Calculated properties

At the r²SCAN+rVV10 level, tin bismuth antimonide (Sn₄BiSb₃) (Pm3̄m) shows a density of states at the Fermi energy of 0.45 per eV per atom.